First-principles data

formula  space group  functional  result
Zr4CoGe  No. 124  r2SCAN meta-GGA  cell volume V 232.0 Å³; number of formula units Z 2
SrCuN  No. 131  r2SCAN meta-GGA  conventional cell volume 103.9 Å³; number of atoms in the cell 6; volume per atom 17.31 Å³
MgSb4Se7  No. 12  r2SCAN+rVV10  cell volume 645.1 Å³; number of formula units Z 2
CdFe2F6  No. 12  DFT (PBE)  unit cell volume 240.7 Å³; number of formula units Z 2; volume per atom 13.37 Å³
RuCo4  No. 87  DFT (PBEsol)  unit cell volume (Z = 2) 107.3 Å³
HfTaMo2C4  No. 65  SevenNet-l3i5 (machine-learned potential)  unit-cell volume 177.7 Å³; number of formula units Z 2
BaOCl  No. 12  DFT (PBEsol)  unit cell volume (Z = 4) 442.3 Å³
MnIr  No. 194  r2SCAN meta-GGA  cell volume V (4 atoms) 55.40 Å³
KCaSb  No. 129  r2SCAN meta-GGA  unit-cell volume 234.2 Å³; number of formula units Z 2; volume per atom 39.04 Å³
Ag2CuTaS4  No. 31  r2SCAN meta-GGA  conventional cell volume (Z = 2) 346.7 Å³
Cr5Mo2  I4/mmm  PET-OMat-S (machine-learned potential)  cell volume V 180.6 Å³; number of atoms in the cell 14
MgNiPd2O6  No. 65  r2SCAN+U  volume of the conventional unit cell (20 atoms) 207.6 Å³
CsNa2H3  No. 71  DFT (PBEsol)  unit-cell volume 229.3 Å³; number of atoms in the cell 12
Ba2GaSbS5  Pnma  r2SCAN+rVV10  volume of the unit cell 965.2 Å³; number of atoms in the cell 36
MgTiCu4Zn2  No. 123  r2SCAN meta-GGA  volume of the conventional unit cell 106.9 Å³; number of atoms in the cell 8
CaSn2S3  No. 139  r2SCAN meta-GGA  unit cell volume (12 atoms) 291.0 Å³
Sn4SO7  No. 146  DFT (PBEsol)  unit cell volume (hexagonal axes, 36 atoms) 433.1 Å³
Ba2FeCrO5  No. 8  r2SCAN+U  unit cell volume 1126 Å³; number of atoms in the cell 72
GaAlN2  P3m1  DFT (PBE)  cell volume 44.88 Å³; number of formula units Z 1; volume per atom 11.22 Å³
AuAg6  No. 148  EAM (force field)  cell volume (hexagonal axes) 356.1 Å³; number of formula units Z 3
BaBiO2Br  I4mm  PET-OMat-S (machine-learned potential)  unit cell volume 240.4 Å³; number of atoms in the cell 10
Rh4Sb3Te5  No. 146  r2SCAN meta-GGA  unit-cell volume (hexagonal axes) 809.3 Å³; number of formula units Z 3
ZrSeTe  No. 156  r2SCAN+rVV10  unit-cell volume 254.8 Å³; number of formula units Z 3
BiClF2  No. 123  DFT (PBEsol)  volume of the conventional unit cell (Z = 1) 109.3 Å³
alpha-Sn  -  GFN1-xTB (tight binding)  unit cell volume 275.5 Å³; number of atoms in the cell 8; volume per atom 34.43 Å³
Pb3CdS4  No. 123  revTPSS  unit cell volume 201.4 Å³; number of atoms in the cell 8
NaScF4  No. 88  r2SCAN meta-GGA  unit cell volume (24 atoms) 282.5 Å³
Li2CdSiS2Se2  No. 42  OFR2  volume of the conventional unit cell 692.9 Å³; number of formula units Z 4
Ag2ScSbO5  No. 143  r2SCAN+rVV10  cell volume (Z = 6) 711.2 Å³
V5Pt  No. 65  PET-OMat-S (machine-learned potential)  unit-cell volume 164.1 Å³; number of formula units Z 2
InAlF4  No. 123  r2SCAN+rVV10  unit cell volume 82.38 Å³; number of formula units Z 1
BeCdHgSe3  No. 156  PET-OMat-S (machine-learned potential)  unit cell volume 154.7 Å³; number of formula units Z 1